DFT results

formula  space group  system  method  remark  result
β-K<sub>2</sub>CO<sub>3</sub>  C2/c  potassium-site strontium (SrK), 4a site, fractional coordinates 0, 0, 0, growth limit where the defect forms most readily  r²SCAN with HSE06 band edges  further charges may be stable  formation energy at the VBM for charge state +1 -2.96 eV; formation energy at the VBM for charge state -1 7.69 eV
strontium silver zinc fluoride Sr<sub>2</sub>AgZnF<sub>8</sub>  P-1  -  r2SCAN  -  zz component of the Zn electric-field-gradient tensor in its principal axis system 14.8 ×10²¹ V/m²; EFG asymmetry parameter η at the Zn site 0.14; magnitude of C<sub>Q</sub>(Zn) 43.7 MHz; highest pure quadrupole resonance frequency of zinc 13.0 MHz
C<sub>22</sub>H<sub>24</sub>N<sub>2</sub>O<sub>6</sub>S  P1  -  r²SCAN+rVV10  -  theoretical smallest direct band-gap energy E<sub>g</sub>,dir 2.45 eV
yttrium germanide Y<sub>2</sub>Ge  Cmcm  -  r2SCAN  -  ΔE<sub>f</sub> -0.75 eV/atom
CdMg<sub>3</sub>ZnS<sub>2</sub>Te<sub>3</sub>  Cm  -  r2SCAN  -  hole conductivity effective mass (directional harmonic mean) 0.644 m_0; highest Gamma-point phonon wavenumber of the calculated cell 345.9 cm^-1; enthalpy of mixing ΔH<sub>mix</sub> from the Cm end members CdZn<sub>4</sub>S<sub>2</sub>Te<sub>3</sub> and CdMg<sub>4</sub>S<sub>2</sub>Te<sub>3</sub> 36.79 meV/atom
KTiF5  Immm  on the lattice of KZrF5  r2SCAN  -  lowest q = 0 optical phonon frequency ν<sub>opt</sub> (minus sign if imaginary) -259.4 cm^-1; mean electronic dielectric constant ε<sub>∞</sub> 1.932; long-wavelength refractive index n<sub>∞</sub> averaged over polarisation directions 1.390
a-Hf<sub>10.9</sub>Zr<sub>10.2</sub>Ta<sub>6.9</sub>Al<sub>5</sub>O<sub>67</sub>  -  -  r²SCAN with HSE06's shift  a learned potential made the glass  theoretical Tauc bandgap E<sub>g</sub> 4.960 eV; optical constant n at 633 nm 2.093
chromium oxide CrO<sub>2</sub>  C2/m  -  HSE06  -  theoretical E<sub>g</sub> 0.29 eV
Rh2FeGa  P4/mmm  -  r2SCAN  -  zz component of the Rh electric-field-gradient tensor in its principal axis system 1.13 ×10²¹ V/m²; EFG asymmetry parameter η at the Rh site 0.91; zz component of the Fe electric-field-gradient tensor in its principal axis system 1.54 ×10²¹ V/m²; EFG asymmetry parameter η at the Fe site 0.00; zz component of the Ga electric-field-gradient tensor in its principal axis system 2.15 ×10²¹ V/m²; EFG asymmetry parameter η at the Ga site 0.00
KNpO<sub>2</sub>(NO<sub>3</sub>)<sub>3</sub>  C2/c  -  r2SCAN  -  magnitude of the Np spin magnetic moment with spin-orbit coupling 0.72 Bohr magnetons; net spin magnetic moment including spin–orbit interaction 0.93 μB per formula unit
Ba<sub>2</sub>GeSi<sub>3</sub>O<sub>10</sub>  P2<sub>1</sub>  -  r²SCAN shifted to the HSE06 gap  -  long-wavelength refractive index 1.63; electronic dielectric constant 2.64; real refractive index (589 nm) 1.64; double refraction at long wavelengths 0.032; birefringence value (Δn) at λ = 589 nm 0.033; reciprocal dispersive power 65
ZnGaAlTe<sub>3</sub>Se  P1  valence-band holes  r²SCAN + SOC  -  thermopower at 900 K for a doping level of 1e+18 cm⁻³ 653 μV K⁻¹; thermopower at 900 K for a doping level of 1e+19 cm⁻³ 456 μV K⁻¹; thermopower at 900 K for a doping level of 1e+20 cm⁻³ 271 μV K⁻¹; thermopower at 900 K for a doping level of 1e+21 cm⁻³ 123 μV K⁻¹
ZrN(100)/1L-phosphorene contact  -  -  r²SCAN+rVV10 with HSE06 band edges  this method failed a lab check: a barrier's change between two contacts, against spectra  Schottky barrier Φ<sub>n</sub> 0.128 eV; Schottky barrier Φ<sub>p</sub> 1.39 eV
Hf5C4N  R-3m  -  r2SCAN  -  density 12.84 g cm⁻³; energy above the lowest-energy combination of other phases 12 meV/atom; E<sub>coh</sub> 8.00 eV/atom; density of states at the Fermi level 0.15 per eV per atom
Ag<sub>6</sub>SiO<sub>4</sub>(SeO<sub>4</sub>)  I4<sub>1</sub>/amd  -  r²SCAN + SOC  The undoped crystal's own electrons and holes change the coefficient by 10 μV/K or more up to 10²⁰ per cm³ at 300 K, up to 10²⁰ at 600 K and up to 10²¹ at 900 K, and the second set's often at heavier doping and lower temperature too. Those values, of which some even have their sign reversed, hang on the gap, and on giving electrons and holes the same relaxation time. r2SCAN can close a real gap. HSE06 gives these bands a gap of 0.81 eV  ratio of electrical conductivity to relaxation time at room temperature without doping 1.0 ×10¹⁸ per Ω m s; ratio of electrical conductivity to relaxation time at 600 K without doping 2.8 ×10¹⁸ per Ω m s; ratio of electrical conductivity to relaxation time at 900 K without doping 5.1 ×10¹⁸ per Ω m s
Ti<sub>3</sub>GeN  Cmcm  -  SevenNet-0 (machine-learned potential)  -  K<sub>0</sub> 157 GPa